CuSb2F12 (P-1) | r2SCAN+rVV10 (remark: the magnetic order is undecided) | net moment: 1.00 μB/formula unit